DFT results

Crystal, Symmetry, Theory, Result
AgLiCdSiSe₄, "I4̄, tetragonal", DFT-HSE06, volume of the conventional unit cell (Z = 2) 398.0 Å³
rhombohedral BiFeO3, R3c, optB88-vdW, volume of the conventional unit cell (hexagonal axes) 375.9 Å³; number of formula units Z 6
FeCuZn, "Pbcm, orthorhombic", DFT-r2SCAN, volume of the conventional unit cell (Z = 4) 147.1 Å³
Ge₂₃RuO₄₈, "C2, monoclinic", r2SCANh, volume of the conventional unit cell 1961 Å³; number of atoms in the cell 144; volume per atom 13.62 Å³
dineodymium tritelluride (Nd₂Te₃), "Pnma, orthorhombic", optB88-vdW, volume of the conventional unit cell 657.6 Å³; number of formula units Z 4; volume per atom 32.88 Å³
CsLuS2, R-3m, PET-OMat-S (machine-learned potential), "volume of the conventional unit cell (hexagonal axes, 12 atoms) 337.6 Å³"
LaYSc2O6, R32, DFT-r2SCAN, "volume of the conventional unit cell (hexagonal axes, Z = 3) 388.5 Å³"
PbSiGe₂, "P3m1, trigonal", PET-OMat-S (machine-learned potential), volume of the conventional unit cell (Z = 3) 327.5 Å³; volume per atom 27.29 Å³